First-principles data

With r2SCAN+rVV10, we obtain for Sr3B2Se6 (C2/c) an rms displacement of Sr along the a axis at 298 K of 0.109 Å, a root-mean-square displacement of strontium atoms along b at 298 K of 0.118 Å, a square root of the c-axis mean-square displacement (MSD) of Sr at 298 K of 0.116 Å, an rms displacement of B along the a axis at 298 K of 0.110 Å, a root-mean-square displacement of boron atoms along b at 298 K of 0.104 Å and a square root of the c-axis mean-square displacement (MSD) of B at 298 K of 0.108 Å.

Calculations on alpha-WP2 (under biaxial strain of +1.5% in the (100) plane) with r2SCAN+SOC yield a density of electronic states g(E) within roughly 0.2 eV on either side of the Fermi level of 0.269 states/eV per atom.

With DFT (r2SCAN), we obtain for Sc4SeS4 (C2/m) an average interband ε₂ between 800 and 2500 nm of 5.2.

With DFT (r2SCAN), we obtain for Ca4Ir6O19 (I23) (remark: metallic, and in good metals electrons carry most of the heat) a K/G of 2.67, a vl of 4.41 km s⁻¹, a shear wave velocity of 2.20 km s⁻¹, a Debye sound velocity vD of 2.47 km s⁻¹, a θ_Debye of 314 K and a minimum lattice thermal conductivity κ_min of 0.89 W m-1 K-1.

Calculations on NiCu3 (Pm-3m) with DFT (r2SCAN) yield a G of 58.4 GPa, a modulus of elasticity in tension of 158 GPa, a lateral contraction ratio ν of 0.35, a density ρ of 9.30 g/cm³, a bulk modulus B of 179 GPa and an elastic anisotropy index Aᵁ of 2.1.

Calculations on Ba2FePtO6 (Fm-3m) with r2SCAN+U yield a formation energy of -2.00 eV atom⁻¹.

With DFT (r2SCAN), we obtain for Ba3Sc2TeO9 (P63mc) (at a temperature of 600 K) a cubic anharmonic force as a percentage of the harmonic force at classical thermal displacements of 21, a percentage contribution of four-phonon processes to the scattering of heat-carrying phonons of 25 and a percent of lattice heat conduction due to interband phonon tunneling of 48.

Calculations on Sc3CoGaAl2SnGe (Ima2) with PET-OMat-S (machine-learned potential) yield a V/N of 18.2 Å3/atom.

With DFT (r2SCAN), we obtain for RbZn2(BO3)Br2 (R32) (remark: signs depend on the cell's orientation) a second-order NLO tensor element d11 of 0.64 pm/V.

With DFT (r2SCAN), we obtain for Pd2Pt5Sb (Pbam) an ε2^inter(0.5 eV) of 127, an ε2^inter(0.75 eV) of 88, an ε2^inter(1 eV) of 56, an ε2^inter(1.25 eV) of 40, an ε2^inter(1.5 eV) of 34 and an ε2^inter(2 eV) of 23.

With DFT (PBEsol), we obtain for CoPdNi3 (Imm2) (-1.2% axial strain in the [001] direction) a V/N of 11.3 Å3/atom.

With hybrid DFT (HSE06), we obtain for the N 1s level in h-BN a core-level binding energy referenced to the VBM of 395.35 eV.

Calculations on Ta3CoAl2C (Fd-3m) with DFT (r2SCAN) yield a V/N of 13.7 Å3/atom.

Calculations on BaCdB2O5 (C2) with r2SCAN shifted to the HSE06 gap yield a refractive index at 589 nm at 18° to the c axis of 1.69, a n(589 nm) at 15° from the a axis of 1.75 and a refractive index n along [010] at λ = 589 nm of 1.75.

Calculations on Li incorporated on the Ga site (LiGa) in a-Ga40O60 (site average) with hybrid DFT (HSE06) (remark: this method failed its lab check; a learned potential made the glass) yield a (-/0) acceptor level above the valence band of 1.92 eV, a (-/0) acceptor level below the conduction band of 1.83 eV, a (2-/-) double acceptor level above the valence band of 1.32 eV, a (2-/-) double acceptor level below the conduction band of 2.43 eV, a (2-/0) transition level above the valence band of 1.62 eV and a (2-/0) transition level below the conduction band of 2.13 eV.

Calculations on LiFeBr2I2 (C2) with DFT (PBEsol) yield a magnetic moment per atom of 0.00 μB/atom.